Computed values

| Crystal | Space group | Method | Result |
|---|---|---|---|
| Bi2SSeTe | R3m | PBE+D3(BJ) | unit-cell volume (hexagonal axes, 15 atoms) 430.1 Å³ |
| Cs12Ag5BiAuTa5Te22Se2 | C2 | r2SCAN+rVV10 | volume of the conventional unit cell (96 atoms) 3822 Å³ |
| Ag2Au7Cu | Pm | HSE06 | unit-cell volume 170.5 Å³; number of formula units Z 1 |
| CsAu3S2 | P-3m1 | MACE-MPA-0 (machine-learned potential) | cell volume V (6 atoms) 203.6 Å³ |
| ZnIn2SnAs4 | I-42m | LDA | volume of the conventional unit cell (16 atoms) 411.3 Å³; volume per atom 25.71 Å³ |
| HfZr2Ti2N5 | R-3m | PBEsol | conventional cell volume (hexagonal axes, 30 atoms) 321.8 Å³ |
| PtZn2Al | P63/mmc | BLYP | conventional cell volume (Z = 2) 135.2 Å³ |
| LaW2SiGeC | P4mm | LDA | unit cell volume 96.17 Å³; number of formula units Z 1; volume per atom 16.03 Å³ |
| Ni3Pd | Imm2 | MACE-MPA-0 (machine-learned potential) | conventional cell volume (Z = 2) 97.36 Å³; volume per atom 12.17 Å³ |
| PdSCl2 | P-1 | r2SCAN+rVV10 | volume of the unit cell 178.0 Å³; number of formula units Z 2; volume per atom 22.25 Å³ |
| SnSi2GeSe8 | P2 | PBEsol | cell volume V (12 atoms) 357.1 Å³ |
| carbon | R-3m | vdW-DF-C09 | unit-cell volume (hexagonal axes, 12 atoms) 104.9 Å³ |
| BaZn4GeAs2 | P4/mmm | r²SCAN | unit cell volume (Z = 1) 168.3 Å³ |
| magnesium peroxide | Pa-3 | MACE-MPA-0 (machine-learned potential) | volume of the unit cell 118.5 Å³; number of atoms in the cell 12 |
| AlInWO6 | P312 | PBEsol | volume of the conventional unit cell 94.64 Å³; number of atoms in the cell 9 |
| Zr6MnCu | Cmmm | r²SCAN | unit cell volume 318.4 Å³; number of atoms in the cell 16 |
| Cr3WO6 | R-3 | r2SCAN+U | volume of the conventional unit cell (hexagonal axes, Z = 3) 333.6 Å³ |
| c-zirconium(IV) nitride | - | r²SCAN | unit cell volume 311.1 Å³; number of formula units Z 4; volume per atom 11.11 Å³ |
| rock-salt SnSe | Fm-3m | r2SCANh | cell volume V (Z = 4) 216.6 Å³; volume per atom 27.08 Å³ |
| CsCaSbBr6 | P312 | LDA | cell volume 338.7 Å³; number of atoms in the cell 9 |
| Pr12Re5C15 | P-62m | r²SCAN | unit-cell volume (32 atoms) 574.7 Å³; volume per atom 17.96 Å³ |
| NiPt | C2/m | PBE | unit cell volume (8 atoms) 107.6 Å³ |
| Y2HfZrSb2 | Immm | HSE06 | unit cell volume (12 atoms) 301.0 Å³ |
| Ni7Ag4 | C2/m | SevenNet-l3i5 (machine-learned potential) | volume of the conventional unit cell 298.6 Å³; number of formula units Z 2 |